{"formula": "Zr2IBrCl2", "sg": "P-1", "xc": "r2SCAN+rVV10", "conventional cell volume [Å³]": 308.2, "number of atoms in the cell": 12}
{"formula": "IrCoCu2Al4", "sg": "#35", "xc": "MACE-MPA-0 (machine-learned potential)", "conventional cell volume (Z = 2) [Å³]": 208.0}
{"formula": "CsRbPd", "sg": "#62", "xc": "DFT-r2SCAN", "conventional cell volume [Å³]": 500.5, "number of formula units Z": 4}
{"formula": "Cr2TiSe4", "sg": "#12", "xc": "DFT-r2SCAN", "conventional cell volume [Å³]": 284.5, "number of formula units Z": 2}
{"formula": "K2MgZrS4", "sg": "#10", "xc": "DFT-PBE", "conventional cell volume [Å³]": 187.7, "number of atoms in the cell": 8}
{"formula": "CsHg2TlTe4", "sg": "I222", "xc": "LAK", "conventional cell volume (Z = 2) [Å³]": 714.9, "volume per atom [Å³]": 44.68}
{"formula": "Nb5W4Co", "sg": "#123", "xc": "DFT-r2SCAN", "remark": "not the ground state; doubtful", "conventional cell volume [Å³]": 163.4, "number of atoms in the cell": 10}
{"formula": "WMoN", "sg": "#160", "xc": "DFT-r2SCAN", "conventional cell volume (hexagonal axes) [Å³]": 108.1, "number of atoms in the cell": 9}
{"formula": "chalcopyrite CdGeAs2", "sg": "I-42d", "xc": "r2SCAN0", "conventional cell volume (Z = 4) [Å³]": 396.6}
{"formula": "high quartz (SiO2)", "xc": "non-SCC DFTB (tight binding)", "conventional cell volume (9 atoms) [Å³]": 117.2}
{"formula": "Zr2SnC MAX phase", "sg": "#194", "xc": "r2SCAN+D3", "conventional cell volume [Å³]": 142.6, "number of formula units Z": 2}
{"formula": "Cr3NiB6", "sg": "#38", "xc": "DFT-PBE", "conventional cell volume [Å³]": 156.4, "number of formula units Z": 2}
{"formula": "NaBiSn2O6", "sg": "#123", "xc": "r2SCAN+rVV10", "conventional cell volume (10 atoms) [Å³]": 129.7}
{"formula": "Cr4Ni", "sg": "Fmmm", "xc": "MEAM (force field)", "conventional cell volume (Z = 4) [Å³]": 234.7}
{"formula": "Pd2Sn3", "sg": "P63/mmc", "xc": "r2SCAN+D3(BJ)", "conventional cell volume [Å³]": 211.6, "number of formula units Z": 2}
{"formula": "ordered MgMnS1.5Se0.5", "sg": "#160", "xc": "PET-OMat-S (machine-learned potential)", "remark": "not the ground state", "conventional cell volume (hexagonal axes) [Å³]": 563.4, "number of atoms in the cell": 24, "volume per atom [Å³]": 23.48}